According to PET-MAD-S 1.6 (machine-learned potential), gamma-cesium lead bromide has a volume of the unit cell of 769.3 Å³ and a number of atoms in the cell of 20.

At the rev-vdW-DF2 level, GeVCSn [P3m1] shows a volume of the unit cell of 71.65 Å³ and a number of formula units Z of 1.

According to DFT-r2SCAN, YCu2As2O4Se2 [C2/m] has a volume of the unit cell (Z = 2) of 363.4 Å³ and a volume per atom of 16.52 Å³.

According to SevenNet-l3i5 (machine-learned potential), LuGaF6 [R-3] has a volume of the unit cell (hexagonal axes) of 380.0 Å³ and a number of formula units Z of 3.

According to DFT-r2SCAN, Ti3Ag [Pm-3n] has a volume of the unit cell (Z = 2) of 134.8 Å³ and a volume per atom of 16.85 Å³.

According to DFT-r2SCAN, Ti5Se4 [I4/m] has a volume of the unit cell (18 atoms) of 332.3 Å³ and a volume per atom of 18.46 Å³.

According to DFT-PBEsol, niobium monosulfide (NbS) [P-6m2] has a volume of the unit cell of 30.25 Å³, a number of formula units Z of 1 and a volume per atom of 15.12 Å³.

According to PET-MAD-S 1.6 (machine-learned potential), WMoO6 [R3m] has a volume of the unit cell (hexagonal axes) of 339.7 Å³ and a number of formula units Z of 3.